Compound, Space group, System, Functional, Remark, Result, expt.
Y3BiO7, P-1, "N on O's site, site 2i at 0.3 0.07 0.51", HSE06, further charges may be stable, acceptor ionization energy (-/0) 2.16 eV; acceptor level (-/0) below E_c 0.89 eV, -
KTl2SeF, "P21/m, no. 11", -, r2SCAN+rVV10, -, hole effective mass along [010] 1.2 m_0; effective hole mass along a direction tilted 4° from the normal to the b–c plane 1.2 m_0; hole effective mass at 4° from the c axis 3.2 m_0, -
Fm-3m Pt(110) on R-3m KTbS2(10-14), -, -, r2SCAN+rVV10 with HSE06 band edges, this method failed a lab check: a barrier's change between two metals on one substrate; 4f levels left out, Schottky barrier height for electrons 1.31 eV; Schottky barrier height for holes 1.83 eV, -
Cs6AuH2Br3, C2/m, -, r2SCAN+rVV10, -, atomic volume 41.9 Å³ per atom, -
BaSr2O3, "P-3m1, no. 164", "nitrogen on the oxygen site, defect at 2d (1/3, 2/3, 0.82), optimal synthesis conditions for its formation", r2SCAN with HSE06 band edges, further charges may be stable, "defect formation energy ΔH_D,q (q = 0, E_F = E_V) 1.29 eV; defect formation energy ΔH_D,q (q = -1, E_F = E_V) 3.82 eV", -
La2SnO5, "Pnma, no. 62", conduction-band electrons, HSE06 + spin-orbit coupling, -, Seebeck coefficient at 600 K and a carrier concentration of 1e+18 cm⁻³ -482 μV K⁻¹; Seebeck coefficient at 600 K and a carrier concentration of 1e+19 cm⁻³ -287 μV K⁻¹; Seebeck coefficient at 600 K and a carrier concentration of 1e+20 cm⁻³ -115 μV K⁻¹, -
Sr2InBi2, Cmc21, -, r2SCAN+rVV10, -, ħω_p 2.77 eV; root-mean-square Fermi velocity 7.39 ×10⁵ m/s; bulk resistivity × electron mean free path 51.7 ×10⁻¹⁶ Ω m²; lowest plasma frequency ω_p 0.75 eV; ħω_p (max) 4.68 eV; figure of merit ρλ along the optimal transport axis 19.0 ×10⁻¹⁶ Ω m², -
ScCo2In, Pmma, -, r2SCAN, -, electric field gradient V_zz at Sc 2.69 ×10²¹ V/m²; electric field gradient asymmetry η at the scandium nucleus 0.49; size of the Sc NMR quadrupolar coupling C_Q 14.3 MHz; highest zero-field quadrupole resonance frequency of the Sc nuclei 2.99 MHz; electric field gradient V_zz at In 5.03 ×10²¹ V/m²; electric field gradient asymmetry η at the indium nucleus 0.93, -
K2TaNbO6, "Imm2, no. 44", -, r2SCAN, -, "lowest zone-center optical phonon frequency (negative if imaginary) -30.69 cm^-1; average high-frequency dielectric constant 4.934; n_avg (long-wavelength limit, mean over directions) 2.221", "KTa0.5Nb0.5O3 (alloy): refractive index 2.275 (film, at 488 nm)"
LaMg6In2, "P4/mmm, no. 123", -, r2SCAN, -, average DOS within approximately ±0.2 eV of the Fermi level 0.360 states/eV per atom, -
Rb6Si10O23, "Amm2, no. 38", -, r2SCAN, -, "Pugh ratio (K/G) 1.31; longitudinal elastic wave velocity (v_l) 5.08 km s⁻¹; shear wave velocity 3.12 km s⁻¹; mean sound speed 3.45 km s⁻¹; characteristic Debye temperature Θ 409 K; κ_L,min 1.0 W/m·K", -
tetragonal BaTiO3, -, conduction-band electrons, r2SCAN + spin-orbit coupling, -, highest power factor normalised by the relaxation time at 300 K 10 ×10¹⁰ W/(m K² s); highest power factor normalised by the relaxation time at 600 K 24 ×10¹⁰ W/(m K² s); highest power factor normalised by the relaxation time at 900 K 37 ×10¹⁰ W/(m K² s), -